{"formula": "HfZrFe", "sg": "C2/m", "xc": "r²SCAN with spin–orbit coupling", "orbital moments (spins along [1 0 −2], Fe) [μB]": 0.042, "orbital moments (spins along b, Fe) [μB]": 0.029}
{"formula": "TlMnF₄·H₂O", "sg": "C2/c", "xc": "r²SCAN+U shifted to the HSE06 gap", "onset of direct absorption at 1 per μm [eV]": 4.57, "calculated onset above band gap [eV]": 1.04, "onset of direct absorption at 10 per μm [eV]": 6.55, "direct absorption at 589 nm [per μm]": 0.00, "efficiency of an ideal solar cell 0.5 μm thick by direct absorption [%]": 0.4}
{"formula": "Rb₂Te₃", "sg": "Pnma", "xc": "r²SCAN+rVV10", "bulk over shear modulus": 1.95, "longitudinal sound speed [km/s]": 2.40, "transverse sound speed [km/s]": 1.33, "mean sound speed [km/s]": 1.48, "Debye temperature [K]": 129, "minimum lattice thermal conductivity [W/(m K)]": 0.24}
{"formula": "RbKCd₂Sb₂", "sg": "P3̄m1", "xc": "DFT-PBEsol", "lowest optical phonon at the zone centre (negative if imaginary) [cm⁻¹]": 33.34}
{"formula": "Ta₂B₂C", "sg": "R3̄m", "xc": "DFT-r2SCAN", "logarithmic mean energy of the phonons that couple in r2SCAN [meV]": 25.4, "London penetration depth without defects in r2SCAN [nm]": 39, "coherence length without defects in r2SCAN [nm]": 99, "spread of the superconducting gap over the Fermi surface in r2SCAN [%]": 35, "product of λ and the phonons' mean square energy in r2SCAN [meV²]": 1284, "thermodynamic critical field at 0 K [mT]": 65}
{"formula": "molybdenite (molybdenum disulfide)", "sg": "P6₃/mmc", "case": "at 2 GPa", "xc": "RPA@r²SCAN", "enthalpy relative to the octahedral (1T) structure [meV/atom]": -301.0}
{"formula": "Nb₆VRu₅", "sg": "Cmmm", "xc": "DFT-r2SCAN", "absorption of a small sphere in water (400 to 700 nm) [μm²/μm³]": 8.5, "absorption of a small sphere in water (700 to 1350 nm) [μm²/μm³]": 3.4}
{"formula": "SrMg₂Cu", "sg": "Cmcm", "xc": "DFT-r2SCAN", "width of hyperbolic range [eV]": 0.00, "mean interband ε2 from 800 to 2500 nm": 33}
{"formula": "rhombohedral bismuth", "case": "-2% biaxial strain in the (10-10) plane", "xc": "DFT-HSE06", "density of states within about 0.2 eV of the Fermi level [states/eV per atom]": 0.045}
{"formula": "Pb₂Sn₂Se₃Te", "sg": "Amm2", "xc": "r²SCAN+rVV10", "density [g/cm³]": 7.368, "mean distance to the nearest neighbour [Å]": 2.816, "lattice constant a [Å]": 8.772, "lattice constant b [Å]": 4.326, "lattice constant c [Å]": 12.07, "mean distance from Se to its nearest neighbour [Å]": 2.733}
{"formula": "ScTi5Ga3", "sg": "P63/mcm", "xc": "DFT-r2SCAN", "electrons per atom (filled shells, Sc 3d)": 1.9, "band centre from the Fermi level (filled shells, Sc 3d) [eV]": -1.46, "electrons per atom (filled shells, Ti 3d)": 2.9, "band centre from the Fermi level (filled shells, Ti 3d) [eV]": -1.40, "electrons per atom (filled shells, Ga 4s)": 1.2, "band centre from the Fermi level (filled shells, Ga 4s) [eV]": -6.81}
{"formula": "BiTa₂O₆F", "sg": "Imma", "case": "electron transport", "xc": "HSE06 with spin–orbit coupling", "highest power factor over relaxation time (300 K) [×10¹⁰ W/(m K² s)]": 5.9, "highest power factor over relaxation time (600 K) [×10¹⁰ W/(m K² s)]": 15, "highest power factor over relaxation time (900 K) [×10¹⁰ W/(m K² s)]": 25}
{"formula": "Mg₃TiPd₂", "sg": "Fd3̄m", "xc": "DFT-r2SCAN", "plasma frequency [eV]": 2.63, "rms Fermi velocity [×10⁵ m/s]": 2.90, "resistivity times mean free path [×10⁻¹⁶ Ω m²]": 23.3}
{"formula": "SrLaNaSSe₂", "sg": "Cmcm", "case": "on the lattice of SrLaAgSSe2", "xc": "DFT-HSE06", "lowest optical phonon at the zone centre (negative if imaginary) [cm⁻¹]": 36.41}
{"formula": "TaNb₂Ru", "sg": "F4̄3m", "case": "on the lattice of TaV2Ru", "xc": "DFT-r2SCAN", "mean distance to the nearest neighbour [Å]": 2.653, "mean distance from the Nb site to its 8 nearest neighbours [Å]": 2.653}
{"formula": "In₂SiS₃", "sg": "P1̄", "case": "electron transport", "xc": "r²SCAN with spin–orbit coupling", "remark": "The undoped crystal's own electrons and holes change the coefficient by 10 μV/K or more up to 10¹⁸ per cm³ at 900 K, and the second set's often at heavier doping and lower temperature too. Those values hang on the gap, and on giving electrons and holes the same relaxation time. r2SCAN usually makes a gap too narrow. HSE06 gives these bands a gap of 1.02 eV", "highest power factor over relaxation time (300 K) [×10¹⁰ W/(m K² s)]": 10, "highest power factor over relaxation time (600 K) [×10¹⁰ W/(m K² s)]": 25, "highest power factor over relaxation time (900 K) [×10¹⁰ W/(m K² s)]": 40}
{"formula": "CoMnCr₂O₆", "sg": "R3", "xc": "r²SCAN+U", "mean Bader basin volume (Co) [Å³]": 8.9, "mean Bader basin volume (Mn) [Å³]": 6.9, "mean Bader basin volume (Cr) [Å³]": 7.7, "mean Bader basin volume (O) [Å³]": 11.0}
{"formula": "RbLuS₂", "sg": "R3̄m", "case": "hole transport", "xc": "HSE06 with spin–orbit coupling", "Seebeck coefficient at 900 K (doping 1e+18 per cm³) [μV/K]": 679, "Seebeck coefficient at 900 K (doping 1e+19 per cm³) [μV/K]": 482, "Seebeck coefficient at 900 K (doping 1e+20 per cm³) [μV/K]": 290, "Seebeck coefficient at 900 K (doping 1e+21 per cm³) [μV/K]": 130}
{"formula": "Ca₃Ga₂Ge₂", "sg": "Immm", "xc": "DFT-r2SCAN", "bulk modulus [GPa]": 53}
{"formula": "NbRh₅Pt₆", "sg": "Immm", "xc": "DFT-r2SCAN", "states at the Fermi level per eV per atom of its element (Nb 4d)": 0.42, "states at the Fermi level per eV per atom of its element (Rh 4d)": 1.56, "states at the Fermi level per eV per atom of its element (Pt 5d)": 0.97}
{"formula": "CaCu₂Sn₂", "sg": "C2/m", "case": "-0.5% uniaxial strain along [001]", "xc": "DFT-PBEsol", "density of states within about 0.2 eV of the Fermi level [states/eV per atom]": 0.369, "energy relative to the unstrained cell [meV/atom]": 0.205, "uniaxial stress, positive in tension [GPa]": -0.521}
{"formula": "Ta₂MoZn", "sg": "P4/mmm", "case": "V_Zn⁰ center, 32-atom cell", "xc": "DFT-HSE06", "density of states within about 0.4 eV of the Fermi level [states/eV per atom]": 0.406}
{"formula": "Ag2In2GeSe6", "sg": "Cc", "xc": "r²SCAN+rVV10", "band centre from the valence band top (filled shells, Ge 4s) [eV]": -9.79, "electrons per atom (filled shells, Ge 4p)": 2.3, "electrons per atom (filled shells, Se 4p)": 4.5, "band centre from the valence band top (filled shells, Se 4p) [eV]": -2.62}
{"formula": "FeNi₃Pd", "sg": "P1̄", "xc": "DFT-r2SCAN", "resistivity times mean free path along worst axis [×10⁻¹⁶ Ω m²]": 12.2, "spin polarisation of current [%]": 75}